First-principles data

crystal	theory	remark	result
GaAs/GaP0.125As0.875 on a (001) In0.1875Al0.8125P substrate	HSE06+SOC	-	E_c(GaP0.125As0.875) - E_c(GaAs) 0.060 eV; E_v(GaAs) - E_v(GaP0.125As0.875) 0.073 eV; calculated E_g(GaAs) 1.408 eV; calculated E_g(GaP0.125As0.875) 1.540 eV
In0.25Ga0.75As0.1875P0.8125/GaP0.5As0.5 on a (110) GaAs0.1875P0.8125 substrate	HSE06+SOC	-	E_c(GaP0.5As0.5) - E_c(In0.25Ga0.75As0.1875P0.8125) 0.200 eV; E_v(In0.25Ga0.75As0.1875P0.8125) - E_v(GaP0.5As0.5) -0.0829 eV; calculated E_g(In0.25Ga0.75As0.1875P0.8125) 1.73 eV; calculated E_g(GaP0.5As0.5) 1.84 eV
Al0.125In0.875Sb/Ga0.3125In0.6875Sb on a (001) Al0.125In0.875Sb substrate	HSE06+SOC	a layer has next to no gap	E_c(Ga0.3125In0.6875Sb) - E_c(Al0.125In0.875Sb) -0.245 eV; E_v(Al0.125In0.875Sb) - E_v(Ga0.3125In0.6875Sb) -0.109 eV; calculated E_g(Al0.125In0.875Sb) 0.305 eV; calculated E_g(Ga0.3125In0.6875Sb) -0.048 eV
SrSn0.5Hf0.5O3/PbTi0.75Zr0.25O3 on a (001) PbTi0.75Zr0.25O3 substrate	a dielectric-dependent hybrid+SOC	this method failed a lab check: barrier for electrons	E_c(PbTi0.75Zr0.25O3) - E_c(SrSn0.5Hf0.5O3) -2.769 eV